First-principles data

When Tm5Rh2In4 (space group Pbam, #55) is calculated with r2SCAN meta-GGA, the cell volume V is 504.0 Å³ and the number of atoms in the cell is 22.